r2SCAN+rVV10 predicts that Bi4SnS7 in P21/m has a per-atom electron population of the occupied Bi(6s) states of 1.9, a band center ε_6s − E_VBM of occupied Bi states of -10.47 eV, a per-atom electron population of the occupied Bi(6p) states of 2.2, a per-atom electron population of the occupied Sn(5s) states of 1.9, a band center ε_5s − E_VBM of occupied Sn states of -5.11 eV and a per-atom electron population of the occupied Sn(5p) states of 1.6.